{"compound": "S1 Si1 Th1", "space_group": "I4/mmm, No. 139", "method": "r2SCAN+rVV10", "spectral width of the hyperbolic region [eV]": 0.81, "CIELAB chroma C*_ab": 1, "lightness index L*": 68, "red–green coordinate a*": -1, "b* (yellowness/blueness)": 0.00, "lowest plasma energy ħω_p over all polarisations [eV]": 1.05}
{"compound": "Mg1 Pd2 Sn1", "space_group": "I4/mmm, No. 139", "method": "r²SCAN", "spectral width of the hyperbolic region [eV]": 0.00, "CIELAB chroma C*_ab": 18, "lightness index L*": 75, "red–green coordinate a*": 4, "b* (yellowness/blueness)": 17, "lowest plasma energy ħω_p over all polarisations [eV]": 6.42}
{"compound": "Ca1 In2", "space_group": "P63/mmc, No. 194", "method": "r²SCAN", "spectral width of the hyperbolic region [eV]": 0.00, "CIELAB chroma C*_ab": 3, "lightness index L*": 86, "red–green coordinate a*": 0.00, "b* (yellowness/blueness)": 3, "lowest plasma energy ħω_p over all polarisations [eV]": 1.53}
{"compound": "In3NbMo2S6", "space_group": "P-62m", "method": "r²SCAN", "spectral width of the hyperbolic region [eV]": 0.90, "CIELAB chroma C*_ab": 10, "lightness index L*": 68, "red–green coordinate a*": -2, "b* (yellowness/blueness)": -9, "lowest plasma energy ħω_p over all polarisations [eV]": 1.62}
{"compound": "Pd5ZnSe", "space_group": "P4/mmm", "method": "r²SCAN", "spectral width of the hyperbolic region [eV]": 0.00, "CIELAB chroma C*_ab": 3, "lightness index L*": 83, "red–green coordinate a*": 1, "b* (yellowness/blueness)": 3, "lowest plasma energy ħω_p over all polarisations [eV]": 2.60}
{"compound": "Ca2 Sb1 Sn5", "space_group": "P4/mmm, No. 123", "method": "r²SCAN", "spectral width of the hyperbolic region [eV]": 0.00, "CIELAB chroma C*_ab": 4, "lightness index L*": 93, "red–green coordinate a*": -2, "b* (yellowness/blueness)": 4, "lowest plasma energy ħω_p over all polarisations [eV]": 5.39}
{"compound": "Bi2 Pd2 Sr1", "space_group": "P21/m, No. 11", "method": "r2SCAN+rVV10", "spectral width of the hyperbolic region [eV]": 0.00, "CIELAB chroma C*_ab": 18, "lightness index L*": 73, "red–green coordinate a*": 7, "b* (yellowness/blueness)": 17, "lowest plasma energy ħω_p over all polarisations [eV]": 2.83}
{"compound": "Mg3 P1 Sr1", "space_group": "Pm-3m, No. 221", "method": "r²SCAN", "spectral width of the hyperbolic region [eV]": 0.00, "CIELAB chroma C*_ab": 10, "lightness index L*": 84, "red–green coordinate a*": 0.00, "b* (yellowness/blueness)": 10, "lowest plasma energy ħω_p over all polarisations [eV]": 3.66}
{"compound": "Ni2 Sc1 Zr3", "space_group": "Fmm2, No. 42", "method": "r²SCAN", "spectral width of the hyperbolic region [eV]": 0.00, "CIELAB chroma C*_ab": 4, "lightness index L*": 81, "red–green coordinate a*": 2, "b* (yellowness/blueness)": 4, "lowest plasma energy ħω_p over all polarisations [eV]": 2.55}
{"compound": "B2 RuAl", "space_group": "Pm-3m", "method": "r²SCAN", "spectral width of the hyperbolic region [eV]": 0.00, "CIELAB chroma C*_ab": 34, "lightness index L*": 63, "red–green coordinate a*": 34, "b* (yellowness/blueness)": -1, "lowest plasma energy ħω_p over all polarisations [eV]": 8.02}
{"compound": "Cd1 Hg1 Mg1", "space_group": "Pnma, No. 62", "method": "r²SCAN", "spectral width of the hyperbolic region [eV]": 0.00, "CIELAB chroma C*_ab": 0.00, "lightness index L*": 93, "red–green coordinate a*": 0.00, "b* (yellowness/blueness)": 0.00, "lowest plasma energy ħω_p over all polarisations [eV]": 7.21}
{"compound": "ThCr2Si2-type SrPd2Sb2", "method": "r²SCAN", "spectral width of the hyperbolic region [eV]": 0.00, "CIELAB chroma C*_ab": 3, "lightness index L*": 72, "red–green coordinate a*": 2, "b* (yellowness/blueness)": -1, "lowest plasma energy ħω_p over all polarisations [eV]": 4.63}
{"compound": "Mg4 Sr1", "space_group": "I4/mmm, No. 139", "method": "r²SCAN", "spectral width of the hyperbolic region [eV]": 0.00, "CIELAB chroma C*_ab": 2, "lightness index L*": 88, "red–green coordinate a*": -1, "b* (yellowness/blueness)": -2, "lowest plasma energy ħω_p over all polarisations [eV]": 6.21}
{"compound": "Mg9 Pb1 Pd2", "space_group": "P4/mmm, No. 123", "method": "r²SCAN", "spectral width of the hyperbolic region [eV]": 0.00, "CIELAB chroma C*_ab": 1, "lightness index L*": 91, "red–green coordinate a*": -1, "b* (yellowness/blueness)": 1, "lowest plasma energy ħω_p over all polarisations [eV]": 5.65}
{"compound": "P2 Pd2 Sr1", "space_group": "I4/mmm, No. 139", "method": "r²SCAN", "spectral width of the hyperbolic region [eV]": 0.05, "CIELAB chroma C*_ab": 4, "lightness index L*": 70, "red–green coordinate a*": 3, "b* (yellowness/blueness)": 2, "lowest plasma energy ħω_p over all polarisations [eV]": 4.39}
{"compound": "SrHg2Sn2", "space_group": "C2/m", "method": "r²SCAN", "spectral width of the hyperbolic region [eV]": 0.00, "CIELAB chroma C*_ab": 2, "lightness index L*": 82, "red–green coordinate a*": 1, "b* (yellowness/blueness)": -2, "lowest plasma energy ħω_p over all polarisations [eV]": 2.45}